Simulation summary

Task: estimate the r²SCAN result for the Ca-Rh-In compound Ca₃Rh₄In₄ (I4̄3m, no. 217).
Answer: mean Bader basin volume V_Bader of Ca 16.2 Å3, mean Bader basin volume V_Bader of Rh 23.5 Å3 and mean Bader basin volume V_Bader of In 28.5 Å3

Q: What does r²SCAN give for v_O× in rhombohedral barium bismuthate (O-rich)?
A: The formation energy of the unrelaxed defect is 2.81 eV and the net magnetic moment change Δμ is 0.0 Bohr magnetons.

Task: estimate the r²SCAN result for karrooite (MgTi2O5) (Cmcm).
Answer: shear modulus G 35 GPa and E 100 GPa
Experiment gives it a Young's modulus of 250 GPa (298 K).

Q: What does HSE give for Si on In's site next to a vacancy of Ga in CuAu-I ordered InGaAs2 (P-4m2) (an ordered alloy) (remark: Si_In–v_Ga can rearrange into a lower defect)?
A: The total magnetisation (charge state -1) is 1 Bohr magnetons and the total magnetisation (charge state -2) is 0 Bohr magnetons.

Task: estimate the r²SCAN+rVV10 with HSE06 band edges result for hexagonal GaN(101̄0) on a ScNbO₄(010) substrate.
Answer: hole barrier from GaN into ScNbO₄ 2.14 eV and electron barrier from ScNbO₄ into GaN 0.21 eV

Q: What does r²SCAN+rVV10 give for P42/nmc ZrO2(100) on Pa-3 MgSe2(110)?
A: The work of separation is 1.56 J/m², the shortest nearest-neighbour distance across the interface is 1.96 Å and the interface dipole barrier is -2.09 eV.

Q: What does r²SCAN with HSE06 band edges give for Ge(111) contacted by OsO₂ (remark: this method failed its lab check)?
A: The electron Schottky barrier is 0.28 eV and the hole Schottky barrier is 0.37 eV.

Q: What does DD-RSH-CAM give for C_As in CuAl₃As₂Se₂ (P4̄m2, no. 115)?
A: The ε(-1/0) − Ev is 0.14 eV and the Ec − ε(-1/0) is 2.30 eV.

Task: estimate the r²SCAN result for the V-Co-Ir-Al compound VCoIrAl (F4̄3m, no. 216).
Answer: average V Bader charge 1.22 e, average Co Bader charge -0.46 e, average Ir Bader charge -2.83 e and average Al Bader charge 2.07 e

Q: What does r²SCAN give for Y6S5 (C2/m)?
A: The average Y Bader charge is 1.48 e and the average S Bader charge is -1.78 e.

Q: What does DD-PBE0 give for C₁₂H₁₀Cl₂ZnN₂O₄ (P1̄, no. 2)?
A: The calculated minimum direct band gap is 5.557 eV.

Q: What does r²SCAN+rVV10 give for Sr2GaSbAs (P21/m)?
A: The plasma frequency ωp is 2.25 eV, the vF,rms is 3.84 ×10⁵ m/s, the bulk resistivity × electron mean free path is 38.7 ×10⁻¹⁶ Ω m², the minimum plasma frequency is 0.68 eV, the max. plasma freq. is 3.47 eV and the ρλ along the most favorable axis is 16.6 ×10⁻¹⁶ Ω m².

Q: What does r²SCAN give for Y₃CS₂ (C2/m, no. 12)?
A: The mean atomic volume is 19.7 Å^3/atom.

Task: estimate the r²SCAN-L result for CoAl₂SO₈ (Cmmm, no. 65) (+1.6% biaxial strain in the (001) plane, other dimensions held).
Answer: calculated band gap 0.00 eV

Task: estimate the r²SCAN result for SrCaGaGeN (P21/m).
Answer: rms atomic displacement of strontium per Cartesian direction at 298 K 0.096 Å, rms atomic displacement of calcium per Cartesian direction at 298 K 0.093 Å, rms atomic displacement of gallium per Cartesian direction at 298 K 0.090 Å, rms atomic displacement of germanium per Cartesian direction at 298 K 0.097 Å and rms atomic displacement of nitrogen per Cartesian direction at 298 K 0.096 Å

Q: What does r²SCAN give for AlN(0001̄) contacted by Nb₅Si₃?
A: The interfacial energy σ is 2.73 J/m².

Task: estimate the GGA-PBEsol result for calcium lanthanum cadmium silicide (Ca₃LaCd₄Si₄) (C2/m, no. 12).
Answer: density of electronic states g(E) within roughly 0.4 eV on either side of the Fermi level 0.361 states/eV per atom, modulus of rigidity (Hill average) 33.79 GPa, isotropic Young's modulus in the Voigt–Reuss–Hill (VRH) scheme 83.69 GPa, largest normal-mode wavenumber at the simulation cell's Brillouin-zone center 301.0 cm⁻¹, Poisson's ratio (Voigt–Reuss–Hill average) 0.238 and longitudinal sound velocity vl (polycrystalline) 4.429 km/s

Task: estimate the HSE result for vanadium indium oxide (V₂InO₆) (C2/m, no. 12) (+1.5% biaxial strain in the (001) plane).
Answer: maximum local spin moment 0.583 Bohr magnetons

Task: estimate the r²SCAN+rVV10 shifted to the HSE06 gap result for K3PaS8 (I-42m).
Answer: long-wavelength refractive index 2.16, ε_inf 4.67, refractive index at 589 nm 2.32, long-wavelength birefringence 0.228, birefringence at 589 nm 0.246 and optical absorption edge at 1 μm⁻¹ (direct transitions only) 2.75 eV

Q: What does r²SCAN give for La2Mg3Ni2Zn (Cm)?
A: The plasma frequency ωp is 3.19 eV, the vF,rms is 3.84 ×10⁵ m/s, the bulk resistivity × electron mean free path is 20.0 ×10⁻¹⁶ Ω m², the minimum plasma frequency is 2.31 eV, the max. plasma freq. is 4.10 eV and the ρλ along the most favorable axis is 12.8 ×10⁻¹⁶ Ω m².

Q: What does r²SCAN+rVV10 give for CuBSe₂(101) deposited on ZnO(112̄0)?
A: The work of separation is 1.05 J/m², the shortest nearest-neighbour distance across the interface is 1.94 Å and the interface dipole barrier is 0.0215 eV.

Task: estimate the r²SCAN+U result for the (010) facet of scandium molybdenum oxide (ScMoO₄) (Pbcn, no. 60) (outermost layer 2 O, subsurface Mo, from the bulk band edges).
Answer: surface EA 4.23 eV

Q: What does r²SCAN give for the Sr-Ca-Zn compound SrCa₂Zn₄ (Immm, no. 71)?
A: The enthalpy of formation is -0.24 eV per atom.

Task: estimate the r²SCAN result for the Rh-Au-Zn compound Rh₂Au₂Zn₃ (R3̄m, no. 166).
Answer: n(Rh 4d) per atom summed over filled states 8.8, normalized first moment of the occupied Rh 4d projected density of states about EF -1.93 eV, n(Au 5d) per atom summed over filled states 9.7, normalized first moment of the occupied Au 5d projected density of states about EF -4.64 eV, n(Zn 3d) per atom summed over filled states 10 and normalized first moment of the occupied Zn 3d projected density of states about EF -7.22 eV